{"formula": "MnGe2F6", "sg": "No. 14", "xc": "r2SCAN+U", "phonon contribution to the entropy (T = 50 K) [J/(mol K)]": 40.5, "phonon contribution to the entropy (T = 100 K) [J/(mol K)]": 99.9, "phonon contribution to the entropy (T = 200 K) [J/(mol K)]": 199.8, "phonon contribution to the entropy (T = 298 K) [J/(mol K)]": 272.7, "phonon contribution to the entropy (T = 600 K) [J/(mol K)]": 418.5, "phonon contribution to the entropy (T = 1000 K) [J/(mol K)]": 530.1}
{"formula": "Hf3Ni4Sb2As2", "sg": "No. 121", "xc": "DFT (r2SCAN)", "phonon contribution to the entropy (T = 50 K) [J/(mol K)]": 30, "phonon contribution to the entropy (T = 100 K) [J/(mol K)]": 112, "phonon contribution to the entropy (T = 200 K) [J/(mol K)]": 258, "phonon contribution to the entropy (T = 298 K) [J/(mol K)]": 359, "phonon contribution to the entropy (T = 600 K) [J/(mol K)]": 544, "phonon contribution to the entropy (T = 1000 K) [J/(mol K)]": 683}
{"formula": "BaCu2F7", "sg": "C2/c", "xc": "DFT (r2SCAN)", "phonon contribution to the entropy (T = 50 K) [J/(mol K)]": 21, "phonon contribution to the entropy (T = 100 K) [J/(mol K)]": 74, "phonon contribution to the entropy (T = 200 K) [J/(mol K)]": 178, "phonon contribution to the entropy (T = 298 K) [J/(mol K)]": 259, "phonon contribution to the entropy (T = 600 K) [J/(mol K)]": 421, "phonon contribution to the entropy (T = 1000 K) [J/(mol K)]": 545}
{"formula": "rhenium trichloride (ReCl3)", "sg": "No. 166", "xc": "r2SCAN+rVV10", "phonon contribution to the entropy (T = 50 K) [J/(mol K)]": 15.2, "phonon contribution to the entropy (T = 100 K) [J/(mol K)]": 40.8, "phonon contribution to the entropy (T = 200 K) [J/(mol K)]": 87.6, "phonon contribution to the entropy (T = 298 K) [J/(mol K)]": 122.0, "phonon contribution to the entropy (T = 600 K) [J/(mol K)]": 188.4, "phonon contribution to the entropy (T = 1000 K) [J/(mol K)]": 238.4, "experiment": "standard entropy = 123.85 J/(mol K) (298 K)"}
{"formula": "Bi2Se3", "sg": "P21/m", "xc": "r2SCAN+rVV10", "phonon contribution to the entropy (T = 50 K) [J/(mol K)]": 46.5, "phonon contribution to the entropy (T = 100 K) [J/(mol K)]": 106.0, "phonon contribution to the entropy (T = 200 K) [J/(mol K)]": 184.0, "phonon contribution to the entropy (T = 298 K) [J/(mol K)]": 232.0, "phonon contribution to the entropy (T = 600 K) [J/(mol K)]": 318.0, "phonon contribution to the entropy (T = 1000 K) [J/(mol K)]": 381.5, "experiment": "Bi2Se3 (R-3m): standard entropy = 57.3 cal/(mol K) (298 K)"}
{"formula": "β-barium metaphosphate (BaP2O6)", "xc": "DFT (r2SCAN)", "phonon contribution to the entropy (T = 50 K) [J/(mol K)]": 17.1, "phonon contribution to the entropy (T = 100 K) [J/(mol K)]": 53.1, "phonon contribution to the entropy (T = 200 K) [J/(mol K)]": 117.0, "phonon contribution to the entropy (T = 298 K) [J/(mol K)]": 169.2, "phonon contribution to the entropy (T = 600 K) [J/(mol K)]": 288.0, "phonon contribution to the entropy (T = 1000 K) [J/(mol K)]": 391.5}
{"formula": "Cs3MnH5", "sg": "No. 140", "xc": "DFT (r2SCAN)", "phonon contribution to the entropy (T = 50 K) [J/(mol K)]": 68.4, "phonon contribution to the entropy (T = 100 K) [J/(mol K)]": 130.5, "phonon contribution to the entropy (T = 200 K) [J/(mol K)]": 212.4, "phonon contribution to the entropy (T = 298 K) [J/(mol K)]": 271.8, "phonon contribution to the entropy (T = 600 K) [J/(mol K)]": 397.8, "phonon contribution to the entropy (T = 1000 K) [J/(mol K)]": 502.2}
{"formula": "ThHTeI", "sg": "No. 160", "xc": "r2SCAN+rVV10", "phonon contribution to the entropy (T = 50 K) [J/(mol K)]": 23.6, "phonon contribution to the entropy (T = 100 K) [J/(mol K)]": 59.6, "phonon contribution to the entropy (T = 200 K) [J/(mol K)]": 106.8, "phonon contribution to the entropy (T = 298 K) [J/(mol K)]": 137.6, "phonon contribution to the entropy (T = 600 K) [J/(mol K)]": 197.6, "phonon contribution to the entropy (T = 1000 K) [J/(mol K)]": 246.0}
{"formula": "HgZnTe2", "sg": "Pmn21", "xc": "r2SCAN+rVV10", "phonon contribution to the entropy (T = 50 K) [J/(mol K)]": 45.6, "phonon contribution to the entropy (T = 100 K) [J/(mol K)]": 92.0, "phonon contribution to the entropy (T = 200 K) [J/(mol K)]": 153.2, "phonon contribution to the entropy (T = 298 K) [J/(mol K)]": 191.2, "phonon contribution to the entropy (T = 600 K) [J/(mol K)]": 260.0, "phonon contribution to the entropy (T = 1000 K) [J/(mol K)]": 310.8}
{"formula": "Ca4Ru6O19", "sg": "No. 197", "xc": "DFT (r2SCAN)", "phonon contribution to the entropy (T = 50 K) [J/(mol K)]": 35, "phonon contribution to the entropy (T = 100 K) [J/(mol K)]": 133, "phonon contribution to the entropy (T = 200 K) [J/(mol K)]": 360, "phonon contribution to the entropy (T = 298 K) [J/(mol K)]": 557, "phonon contribution to the entropy (T = 600 K) [J/(mol K)]": 992, "phonon contribution to the entropy (T = 1000 K) [J/(mol K)]": 1343}
{"formula": "SrRh2(P2O7)2", "sg": "No. 2", "xc": "DFT (r2SCAN)", "phonon contribution to the entropy (T = 100 K) [J/(mol K)]": 82, "phonon contribution to the entropy (T = 200 K) [J/(mol K)]": 212, "phonon contribution to the entropy (T = 298 K) [J/(mol K)]": 330, "phonon contribution to the entropy (T = 600 K) [J/(mol K)]": 605, "phonon contribution to the entropy (T = 1000 K) [J/(mol K)]": 846}
{"formula": "chalcopyrite magnesium germanium arsenide (MgGeAs2)", "xc": "DFT (r2SCAN)", "phonon contribution to the entropy (T = 50 K) [J/(mol K)]": 14.8, "phonon contribution to the entropy (T = 100 K) [J/(mol K)]": 42.8, "phonon contribution to the entropy (T = 200 K) [J/(mol K)]": 92.0, "phonon contribution to the entropy (T = 298 K) [J/(mol K)]": 127.2, "phonon contribution to the entropy (T = 600 K) [J/(mol K)]": 194.0, "phonon contribution to the entropy (T = 1000 K) [J/(mol K)]": 244.4}
{"formula": "SrY2Si3O10", "sg": "No. 2", "xc": "DFT (r2SCAN)", "phonon contribution to the entropy (T = 50 K) [J/(mol K)]": 16, "phonon contribution to the entropy (T = 100 K) [J/(mol K)]": 67, "phonon contribution to the entropy (T = 200 K) [J/(mol K)]": 179, "phonon contribution to the entropy (T = 298 K) [J/(mol K)]": 277, "phonon contribution to the entropy (T = 600 K) [J/(mol K)]": 498, "phonon contribution to the entropy (T = 1000 K) [J/(mol K)]": 686}
{"formula": "monoclinic potassium chlorate (KClO3)", "xc": "DFT (r2SCAN)", "phonon contribution to the entropy (T = 50 K) [J/(mol K)]": 20.5, "phonon contribution to the entropy (T = 100 K) [J/(mol K)]": 55.5, "phonon contribution to the entropy (T = 200 K) [J/(mol K)]": 104.5, "phonon contribution to the entropy (T = 298 K) [J/(mol K)]": 139.0, "phonon contribution to the entropy (T = 600 K) [J/(mol K)]": 211.5, "phonon contribution to the entropy (T = 1000 K) [J/(mol K)]": 271.0, "experiment": "standard entropy = 143 J/(mol K) (298 K)"}
{"formula": "Ge3TeSe2", "sg": "No. 156", "xc": "r2SCAN+rVV10", "phonon contribution to the entropy (T = 50 K) [J/(mol K)]": 39.6, "phonon contribution to the entropy (T = 100 K) [J/(mol K)]": 106.2, "phonon contribution to the entropy (T = 200 K) [J/(mol K)]": 197.4, "phonon contribution to the entropy (T = 298 K) [J/(mol K)]": 255.0, "phonon contribution to the entropy (T = 600 K) [J/(mol K)]": 358.2, "phonon contribution to the entropy (T = 1000 K) [J/(mol K)]": 433.8}
{"formula": "La3SiN4F", "sg": "No. 62", "xc": "DFT (r2SCAN)", "phonon contribution to the entropy (T = 50 K) [J/(mol K)]": 17.1, "phonon contribution to the entropy (T = 100 K) [J/(mol K)]": 62.1, "phonon contribution to the entropy (T = 200 K) [J/(mol K)]": 145.8, "phonon contribution to the entropy (T = 298 K) [J/(mol K)]": 211.5, "phonon contribution to the entropy (T = 600 K) [J/(mol K)]": 347.4, "phonon contribution to the entropy (T = 1000 K) [J/(mol K)]": 457.2}